{"compound": "La2Cu7Al3", "space_group": "P2/m, #10", "method": "r2SCAN meta-GGA", "ΔE_f [eV per atom]": -0.34}
{"compound": "Cu2In2TeS3", "space_group": "C2", "method": "r2SCAN meta-GGA", "tellurium 5s band centre (filled states only, valence band top at zero) [eV]": -11.51, "Te 5p PDOS per atom integrated over occupied states": 4.5, "tellurium 5p band centre (filled states only, valence band top at zero) [eV]": -3.02, "S 3p PDOS per atom integrated over occupied states": 4.8, "sulfur 3p band centre (filled states only, valence band top at zero) [eV]": -4.07}
{"compound": "Sr2PuNbO6", "space_group": "C2/m, #12", "method": "r2SCAN meta-GGA", "net spin moment [μ_B/atom]": 0.50}
{"compound": "Cs2U3TaO12", "space_group": "C2/m, #12", "method": "r²SCAN+U", "EFG V_zz (Cs) [×10²¹ V/m²]": 0.54, "electric field gradient asymmetry η at the cesium nucleus": 0.41, "magnitude of e²qQ/h at the Cs site [MHz]": 0.045, "highest ν_NQR(Cs) [MHz]": 0.009, "EFG V_zz (Ta) [×10²¹ V/m²]": -3.66, "electric field gradient asymmetry η at the tantalum nucleus": 0.77}
{"compound": "Y5Sc5Sn6", "space_group": "Amm2, #38", "method": "r2SCAN meta-GGA", "shortest Sc–Sn bond length [Å]": 2.97, "shortest Y–Sn bond length [Å]": 3.03}
{"compound": "Cs2Ca2US6", "space_group": "C2/m, #12", "method": "r²SCAN+rVV10", "average Bader volume per Cs atom [Å³]": 37.4, "average Bader volume per Ca atom [Å³]": 13.5, "average Bader volume per U atom [Å³]": 17.3, "average Bader volume per S atom [Å³]": 33.9}
{"compound": "Rb3PaPo4", "space_group": "Cmmm, #65", "method": "r²SCAN+rVV10", "average Bader charge of Rb [e]": 0.76, "average Bader charge of Pa [e]": 1.81, "average Bader charge of Po [e]": -1.02}
{"compound": "diamond(111) contacted by NiGe", "method": "r2SCAN meta-GGA", "interface energy E_int [J/m^2]": 3.68}
{"compound": "Ag2ZrSn", "space_group": "P4/mmm, #123", "method": "r2SCAN meta-GGA", "average Bader volume per Ag atom [Å³]": 20.2, "average Bader volume per Zr atom [Å³]": 15.7, "average Bader volume per Sn atom [Å³]": 24.0}
{"compound": "NiZnAl4", "space_group": "I41/amd", "method": "r2SCAN meta-GGA", "mean energy for a set of vacant lattice sites [eV]": 1.38}
{"compound": "Sr3SbBO3", "space_group": "P6_3/mmc, #194", "method": "r2SCAN meta-GGA", "LTC in the direction of easiest heat flow at 300 K from the phonon Boltzmann equation at the r2SCAN level [W/m·K]": 2.98}
{"compound": "Cs3KTh2Te6", "space_group": "C2/m", "method": "r²SCAN+rVV10", "EFG V_zz (K) [×10²¹ V/m²]": 1.58, "electric field gradient asymmetry η at the potassium nucleus": 0.47, "magnitude of e²qQ/h at the K site [MHz]": 2.30, "highest ν_NQR(K) [MHz]": 1.19, "EFG V_zz (Th) [×10²¹ V/m²]": -10.9, "electric field gradient asymmetry η at the thorium nucleus": 0.87}